## Li6CuB4O10 (P-1, triclinic), at T = 600 K
r2SCAN results
Λ_median of heat-carrying phonons: 5.6 nm
median vg of heat-carrying phonons: 3.2 km s⁻¹
median relaxation time τ of the heat carriers: 1.4 ps

## CrSbSe4 (C2/m, monoclinic), at T = 300 K
r2SCAN+rVV10 results
Λ_median of heat-carrying phonons: 74 nm
median vg of heat-carrying phonons: 2.4 km s⁻¹
median relaxation time τ of the heat carriers: 28 ps

## As2TeSe6 (C2/m, monoclinic), at T = 300 K
r2SCAN+rVV10 results
Λ_median of heat-carrying phonons: 23 nm
median vg of heat-carrying phonons: 1.9 km s⁻¹
median relaxation time τ of the heat carriers: 11 ps

## Ba5Bi3 (P63/mcm), at 300 K
r2SCAN+rVV10 results
Λ_median of heat-carrying phonons: 4.0 nm
median vg of heat-carrying phonons: 0.99 km s⁻¹
median relaxation time τ of the heat carriers: 4.3 ps